Task: estimate the r2SCAN meta-GGA result for Rh4Zn2InGa (P4/mmm).
Answer: reflectance at 450 nm 49 %, reflectance at 550 nm 53 %, reflectance at 633 nm 50 % and reflectance at 650 nm 50 %

Q: What does r2SCAN+rVV10 give for Ba2PtGa (R3m)?
A: The reflectance at 450 nm is 42 %, the reflectance at 550 nm is 53 %, the reflectance at 633 nm is 55 % and the reflectance at 650 nm is 56 %.

Task: estimate the r2SCAN meta-GGA result for cubic Sc2RuCu (Fm-3m, cubic).
Answer: reflectance at 450 nm 42 %, reflectance at 550 nm 47 %, reflectance at 633 nm 49 % and reflectance at 650 nm 50 %

Task: estimate the r2SCAN meta-GGA result for WFe2 (P63/mmc).
Answer: reflectance at 450 nm 57 %, reflectance at 550 nm 60 %, reflectance at 633 nm 59 % and reflectance at 650 nm 59 %

Q: What does r2SCAN meta-GGA give for tetragonal Ba5Rh2Au (I4/mcm, tetragonal)?
A: The reflectance at 450 nm is 53 %, the reflectance at 550 nm is 51 %, the reflectance at 633 nm is 53 % and the reflectance at 650 nm is 53 %.

Q: What does r2SCAN+rVV10 give for C6H8FeN10O2S2 (C2/c)?
A: The reflectance at 450 nm is 14 %, the reflectance at 550 nm is 12 %, the reflectance at 633 nm is 13 % and the reflectance at 650 nm is 12 %.

Q: What does r2SCAN meta-GGA give for orthorhombic TbRuSi (Pnma, orthorhombic)?
A: The reflectance at 450 nm is 46 %, the reflectance at 550 nm is 45 %, the reflectance at 633 nm is 50 % and the reflectance at 650 nm is 51 %.

Task: estimate the r2SCAN meta-GGA result for tetragonal Ni5SiB (P4/mmm, tetragonal).
Answer: reflectance at 450 nm 58 %, reflectance at 550 nm 61 %, reflectance at 633 nm 61 % and reflectance at 650 nm 62 %

Task: estimate the r2SCAN meta-GGA result for monoclinic Ba4SrBi3O12 (C2/m, monoclinic).
Answer: reflectance at 450 nm 13 %, reflectance at 550 nm 19 %, reflectance at 633 nm 21 % and reflectance at 650 nm 20 %

Q: What does r2SCAN meta-GGA give for tetragonal Sc5Mg2Rh2Ga (P4/mbm, tetragonal)?
A: The reflectance at 450 nm is 46 %, the reflectance at 550 nm is 50 %, the reflectance at 633 nm is 53 % and the reflectance at 650 nm is 54 %.

Task: estimate the r2SCAN meta-GGA result for monoclinic La3Ru2Ga3 (C2/m, monoclinic).
Answer: reflectance at 450 nm 51 %, reflectance at 550 nm 54 %, reflectance at 633 nm 55 % and reflectance at 650 nm 55 %

Q: What does r2SCAN meta-GGA give for Ca5Pt2Ga (I4/mcm)?
A: The reflectance at 450 nm is 55 %, the reflectance at 550 nm is 55 %, the reflectance at 633 nm is 59 % and the reflectance at 650 nm is 59 %.

Task: estimate the r2SCAN meta-GGA result for trigonal SrPd2InGa2 (P-3m1, trigonal).
Answer: reflectance at 450 nm 46 %, reflectance at 550 nm 57 %, reflectance at 633 nm 65 % and reflectance at 650 nm 67 %

Q: What does r2SCAN meta-GGA give for Y2Ir4GeSi3 (P-4m2)?
A: The reflectance at 450 nm is 43 %, the reflectance at 550 nm is 49 %, the reflectance at 633 nm is 54 % and the reflectance at 650 nm is 54 %.

Task: estimate the r2SCAN meta-GGA result for cubic EuNiH3 (Pm-3m, cubic).
Answer: reflectance at 450 nm 30 %, reflectance at 550 nm 27 %, reflectance at 633 nm 24 % and reflectance at 650 nm 24 %

Task: estimate the r2SCAN meta-GGA result for tetragonal Ca3PdAg2 (P4/mmm, tetragonal).
Answer: reflectance at 450 nm 55 %, reflectance at 550 nm 70 %, reflectance at 633 nm 74 % and reflectance at 650 nm 74 %